compound, space group, case, functional, remark, result, observed
Cs₂RbScBi₂, Ibam, -, r²SCAN+rVV10, -, mean Bader basin volume (Cs) 46.2 Å³; mean Bader basin volume (Rb) 30.8 Å³; mean Bader basin volume (Sc) 15.2 Å³; mean Bader basin volume (Bi) 66.5 Å³, -
Mg₂SnGeN₄, Pmn2₁, -, r2SCAN, -, percent change of axes for 1 percent of volume (a) 0.31; percent change of axes for 1 percent of volume (b) 0.34; percent change of axes for 1 percent of volume (c) 0.35, -
YRh3P2, C2/m, -, r2SCAN, -, "electrons per atom (filled shells, Y 4d) 2.1; band centre from the Fermi level (filled shells, Y 4d) -3.25 eV; electrons per atom (filled shells, Rh 4d) 8.3; band centre from the Fermi level (filled shells, Rh 4d) -3.23 eV; electrons per atom (filled shells, P 3p) 3.5; band centre from the Fermi level (filled shells, P 3p) -5.11 eV", -
Cs2KVBr6, Fm-3m, spins alternating (111) planes, r2SCAN, -, density 3.835 g/cm³; mean distance to the nearest neighbour 2.894 Å, -
Np₂AsH₂Se, P-3m1, -, r2SCAN, -, magnetisation 0.78 T; spin polarisation at Fermi level 100 %, -
VCoSi, F-43m, temp. 600 K, r2SCAN, -, frequency below which heat is carried in 100 nm grains (50%) 183 cm-1; frequency below which heat is carried in 100 nm grains (90%) 294 cm-1, -
WC (11-20) [P-6m2]/FeNi₃ (111) [Pm-3m] stack, -, -, r²SCAN+rVV10, -, work of separation 4.45 J/m²; shortest distance across 1.95 Å; contact potential -0.420 eV, -
amorphous Si₃N₄, -, "Bi_Si center, site-averaged, EF at the VBM, relative to rhombohedral Bi and Si", r2SCAN, the same calculation in HSE06 failed its lab check in oxides; a learned potential made the glass, formation energy (charge +1) 6.20 eV; formation energy (charge 0) 6.33 eV; formation energy (charge -1) 7.02 eV; formation energy (charge -2) 9.79 eV, -
K2GaH5, P4/mmm, -, PET-OMat-S (machine-learned potential), -, energy of formation -0.1 eV/atom, -
"amorphous zinc-tin-oxygen (20 at.% Zn, 20 at.% Sn and 60 at.% O)", -, "V_O center, site-averaged", HSE06, this method failed its lab check; a learned potential made the glass; often metastable, transition level above valence band (+2/+1) 2.57 eV; transition level below conduction band (+2/+1) -0.05 eV, -
Ba3Ga2Ge4O14, P321, -, r2SCAN, -, bulk over shear modulus 2.10; longitudinal sound speed 5.74 km/s; transverse sound speed 3.10 km/s; mean sound speed 3.46 km/s; Debye temperature 427 K; minimum lattice thermal conductivity 1.1 W/(m K), -
ilmenite NiTiO3, R-3, -, PBEsol+U, not the ground state, largest spin moment on one atom 1.783 μB, "ordered moment = 2.2 μB (trigonal, for Ni, 4.2 K)"
Mg₃Ta₂O₈, R-3m, -, PET-OMAD-S+D3(BJ) (machine-learned potential), -, shear modulus (Hill average) 55.50 GPa; Young's modulus (Hill average) 145.6 GPa; elastic constant C11 181.8 GPa; elastic constant C12 124.5 GPa; elastic constant C13 70.33 GPa; elastic constant C33 266.5 GPa, -
InNb3O9, P21, electrons, r²SCAN with spin–orbit coupling, -, highest power factor over relaxation time (300 K) 4.8 ×10¹⁰ W/(m K² s); highest power factor over relaxation time (600 K) 12 ×10¹⁰ W/(m K² s); highest power factor over relaxation time (900 K) 17 ×10¹⁰ W/(m K² s), -
RbPoS₃, P-1, -, r²SCAN+rVV10 shifted to the HSE06 gap, -, refractive index at 589 nm (at 19° from a) 2.50; refractive index at 589 nm (at 33° from c) 3.09; refractive index at 589 nm (at 25° from b) 3.22, -
(11-20) Ni₃AgAl₄ surface, R3m, film 6.8 angstroms in thickness, PBEsol, -, mean distance to the nearest neighbour 2.513 Å; distance between the film's outermost nuclei 5.752 Å; shortest distance between two atoms 2.278 Å, -